HSE06, on the structure from r2SCAN+rVV10 gives ZnB2O4 (space group Ibam) a high-frequency dielectric constant (HSE06) of 2.78. HSE06, on the structure from r2SCAN predicts that half-Heusler LiZnSb has a high-frequency dielectric constant (HSE06) of 13.81. HSE06, on the structure from r2SCAN+rVV10 gives NaAsF6 (space group R-3) a high-frequency dielectric constant (HSE06) of 1.87. HSE06, on the structure from r2SCAN predicts that Rb2NaTlF6 (space group Fm-3m) has a high-frequency dielectric constant (HSE06) of 2.12.